{"formula": "CePt3B", "sg": "P4mm", "xc": "r2SCAN", "remark": "the magnetic order is undecided", "magnetic moment per formula unit [μB]": 0.92}
{"formula": "Mn2PBr", "sg": "Cm", "xc": "PBE", "magnetic moment per formula unit [μB]": 0.00}
{"formula": "ScHfRe3Al", "sg": "P6_3mc", "xc": "r2SCAN", "net magnetic moment [μB/formula unit]": 0.00}
{"formula": "Sr2CuO2Br2", "sg": "I4/mmm", "xc": "RPBE", "remark": "it relaxed far from the starting structure", "total magnetic moment [μB per formula unit]": 0.00}